Computed values

- orthorhombic MgFeGaO$_{4}$(110) slab (space group Imma), slab: large: the study of adsorption in HSE06 (starting from r2SCAN's structures) adsorption energy E$_{ads}$ of OH calculated with the HSE06 hybrid functional -0.03 eV